Formula  Space group  Theory  Collinear spin Hall conductivity from r2SCAN with spins parallel to the spin current [ħ/e S/cm]  Spin Hall conductivity σ_SH from the r2SCAN meta-GGA [ħ/e S/cm]
VMo  Cmmm, No. 65  r2SCAN, intrinsic part, bands filled at 300 K  97  -331